{"formula": "Ca6Cu2Si7", "sg": "C2/m, no. 12", "xc": "DFT (r2SCAN)", "unit-cell volume (30 atoms) [Å³]": 628.2, "volume per atom [Å³]": 20.94}